DFT results

When Ag2FeGeSe4 (space group Pmn21) is calculated with DFT-r2SCAN (remark: without LO-TO splitting), the highest zone-center phonon is 266 cm⁻¹.
When the indium–titanium complex (InHf–TiHf) in baddeleyite-type HfO₂ is calculated with DFT-HSE06, the binding energy (positive if they attract) (In_Hf(0) + Ti_Hf(0) → In_Hf–Ti_Hf(0)) is 0.19 eV, the binding energy (positive if they attract) (In_Hf(-1) + Ti_Hf(0) → In_Hf–Ti_Hf(-1)) is 0.17 eV, the binding energy (positive if they attract) (In_Hf(-1) + Ti_Hf(-1) → In_Hf–Ti_Hf(-2)) is -0.15 eV and the binding energy (positive if they attract) (In_Hf(-1) + Ti_Hf(-2) → In_Hf–Ti_Hf(-3)) is -0.33 eV.
We ran r2SCAN+U on the (11-20) surface of Sr4CoO6 (space group R-3c) (ending in 2 Sr over 2 O) and found that its moment within spheres of topmost atoms (Co) is 1.15 μB.
When ScMnPdPt (space group F-43m) is calculated with r2SCAN+SOC, the orbital moments (spins along a, Mn) is 0.005 μB, the orbital moments (spins along a, Pd) is 0.015 μB and the orbital moments (spins along a, Pt) is 0.037 μB.
We ran r2SCAN+rVV10 on SrBiF6 (space group R-3m) and found that its site moments (Bi) is 0.12 μB and its site moments (F) is 0.11 μB.
When CaAl₁₂Si₄O₂₇ (space group P-3, trigonal) (absolute temperature 300 K) is calculated with DFT-r2SCAN, the lattice thermal conductivity within one 100 nm grain (a) is 6.4 W/(m K), the lattice thermal conductivity within one 100 nm grain (b) is 6.4 W/(m K) and the lattice thermal conductivity within one 100 nm grain (c) is 6.2 W/(m K).
When the (111) surface of LiTaNb2N4 (space group Pmma) is calculated with DFT-r2SCAN, the surface energy is 2.32 J/m².
When the yttrium copper oxide YCuO₃ (space group Pbcm, orthorhombic) is calculated with r2SCAN+SOC, the valence spin splitting is 0.00 meV, the valence spin splitting coefficient α is 0.00 eV Å, the conduction spin splitting is 0.00 meV and the conduction spin splitting coefficient α is 0.00 eV Å.
We ran r2SCAN+SOC on Cu₂SiS₃ (space group Cmc2₁, orthorhombic) and found that its undoped Seebeck coefficient (a, 900 K) is -106 μV/K, its undoped Seebeck coefficient (b, 900 K) is -132 μV/K and its undoped Seebeck coefficient (c, 900 K) is -397 μV/K.
When the barium nickel carbide BaNiC₂ (space group Amm2, orthorhombic) is calculated with DFT-r2SCAN, the hole mass (along c) is 0.79 m_e, the hole mass (along a) is 3.4 m_e and the hole mass (along b) is 4.7 m_e.
We ran r2SCAN+rVV10 with HSE06 band edges on selenium-site fluorine (FSe) in Sb₂TeSe₂ (space group R3m, rhombohedral) (3a site (0, 0, 0.83), most favorable growth conditions for the defect) and found that its formation energy with Fermi level in mid gap is 1.00 eV.
When MFM-300(V(IV)) (C₁₆H₆O₁₀V₂) is calculated with r2SCAN+rVV10, the mean Bader charge (V) is 2.23 e, the mean Bader charge (H) is 0.09 e, the mean Bader charge (C) is 0.42 e and the mean Bader charge (O) is -1.17 e.
We ran DFT-r2SCAN on ordered Zr₀.₅Ti₀.₅Cu₂ (space group P4/mmm, tetragonal) (remark: metallic, and in good metals electrons carry most of the heat) and found that its bulk over shear modulus is 3.94, its longitudinal sound speed is 4.99 km/s, its transverse sound speed is 2.17 km/s, its mean sound speed is 2.45 km/s, its Debye temperature is 301 K and its minimum lattice thermal conductivity is 0.88 W/(m K).
When the (11-20) Ga₄AlN₂P₃ surface (space group R3m, rhombohedral) (3.6 Å slab) is calculated with DFT-r2SCAN, the surface ionization energy is 5.99 eV.
We ran DFT-HSE06 on the magnesium–silicon complex (MgIn–SiIn) in bixbyite In₂O₃ (remark: the host may rearrange around Mg_In–Si_In(+2); shallow levels aren't counted) and found that its highest stable charge is 2 e.
We ran DFT-r2SCAN on the manganese silicide Mn₃Si (space group I4/mmm, tetragonal) and found that its electrons per atom (filled shells, Mn 3d) is 5.8, its band centre from the Fermi level (filled shells, Mn 3d) is -2.69 eV, its electrons per atom (filled shells, Si 3p) is 3.3 and its band centre from the Fermi level (filled shells, Si 3p) is -4.37 eV.